| formula | space group | functional | remark | result |
|---|---|---|---|---|
| MoTiSi₂C₄ | P3m1, No. 156 | DFT-LDA | - | volume of the conventional unit cell (8 atoms) 91.68 Å³ |
| SnTl₂F₆ | P3̄m1, No. 164 | GGA-PBE | - | unit cell volume 165.8 Å³; number of atoms in the cell 9 |
| GaLaTeO₆ | P3̄1c, No. 163 | r²SCAN | - | cell volume V 241.0 Å³; number of formula units Z 2; volume per atom 13.39 Å³ |
| ordered Al₀.₅In₀.₅N | R3̄m, No. 166 | GGA-PBE | - | volume of the unit cell (hexagonal axes) 129.7 Å³; number of atoms in the cell 12; volume per atom 10.81 Å³ |
| In₃Rh₄Sc | R3̄m, No. 166 | MACE-MPA-0 (machine-learned potential) | - | volume of the unit cell (hexagonal axes, 24 atoms) 405.0 Å³ |
| Ga₂In₃As₅ | Imm2, No. 44 | PET-OMAD-S+D3(BJ) (machine-learned potential) | - | unit-cell volume 502.3 Å³; number of formula units Z 2 |
| Ag₂Mn | P4/nmm, No. 129 | SevenNet-l3i5 (machine-learned potential) | not the ground state | unit cell volume (Z = 2) 105.0 Å³; volume per atom 17.50 Å³ |
| MgFrI₃ | P6₃/mmc, No. 194 | HSE | - | cell volume 435.0 Å³; number of atoms in the cell 10 |
| Ca2MnO3 | Immm | PET-OMat-S (machine-learned potential) | - | conventional cell volume 158.4 Å³; number of formula units Z 2 |
| Al₅P₂AsBi₂ | C2, No. 5 | HSE | - | unit-cell volume 498.6 Å³; number of atoms in the cell 20 |
| MoV₂O₈ | Cmm2, No. 35 | r²SCAN | - | conventional cell volume 286.0 Å³; number of formula units Z 2; volume per atom 13.00 Å³ |
| Hf₅YN₆ | C2/m, No. 12 | r²SCAN | - | cell volume V (Z = 2) 287.8 Å³; volume per atom 11.99 Å³ |
| B2 AuZn | Pm-3m | GGA-PBEsol | - | conventional cell volume 30.65 Å³; number of formula units Z 1 |
| Zn₄Hg₄Mg₇PbS₁₆ | I4̄, No. 82 | r2SCANh | - | volume of the unit cell (64 atoms) 1482 Å³ |
| Sn₂SbTe | P4/mmm, No. 123 | rev-vdW-DF2 | - | cell volume 122.1 Å³; number of formula units Z 1 |
| AgAl | P-3m1 | GGA-PBEsol | - | unit cell volume 65.24 Å³; number of formula units Z 2 |